Simulation summary

| crystal | symmetry | system | functional | remark | total magnetic moment per atom [μB per atom] |
|---|---|---|---|---|---|
| Cu2ZnGaSi2P3S3 | P2 | - | r2SCAN+rVV10 | - | 0.00 |
| CrGeON | Pmc21 | - | r²SCAN | - | 0.00 |
| iron antimonate | I4_1md | - | vdW-DF | - | 0.00 |
| Zr5Al3C2 | P21/m | - | r²SCAN | - | 0.00 |
| Cd3Dy | Cmcm | - | r²SCAN | 4f moments left out | 0.00 |
| Cu2CaSi | P6_3/mmc | - | r²SCAN | - | 0.00 |
| CoPd2K2S4 | Fmmm | FM | GGA-PBEsol | - | 0.11 |
| CrSrHO2 | P4/mmm | - | r²SCAN | - | 0.00 |
| RuMgRbCl6 | P312 | - | r2SCAN+rVV10 | - | 0.00 |
| HfY2Si | Cm | - | r²SCAN | - | 0.00 |
| RuCaLi2Cl8 | P-1 | - | r2SCAN+rVV10 | - | 0.00 |
| AlSmH6 | R-3m | - | GGA-PBEsol | - | 0.62 |
| Ag2Pd5Ni | P2/m | - | HSE | - | 0.28 |
| La7Ta3W4O30 | P-1 | - | r2SCAN+rVV10 | - | 0.00 |